Q: What does r²SCAN + SOC give for free carriers (electrons) in trigonal Ba3Y2WO9 in P-3m1, trigonal?
A: The Seebeck coefficient at 900 K and a carrier concentration of 1e+18 cm⁻³ is -776 μV K⁻¹, the Seebeck coefficient at 900 K and a carrier concentration of 1e+19 cm⁻³ is -577 μV K⁻¹, the Seebeck coefficient at 900 K and a carrier concentration of 1e+20 cm⁻³ is -379 μV K⁻¹ and the Seebeck coefficient at 900 K and a carrier concentration of 1e+21 cm⁻³ is -183 μV K⁻¹.

Q: What does DFT-HSE06 give for a neutral S vacancy (site 5 of 5) in Mg3Cd3S5Te in Cm (36-atom cell, from the pure elements) (remark: doubtful: it includes the strain energy of another functional's geometry)?
A: The E_form is 3.60 eV.

Q: What does r²SCAN+rVV10 give for a SrTiO3(100)/FeS2(100) junction?
A: The W_sep is 0.891 J/m^2, the shortest distance across the interface is 2.60 Å and the interfacial dipole is 0.613 eV.

Task: estimate the DFT-r2SCAN result for the (10-14) surface of AgAsSe2 in R-3m (ending in AgAsSe2 over AgAsSe2).
Answer: isotropic surface stress f (tensile positive) 0.3 N/m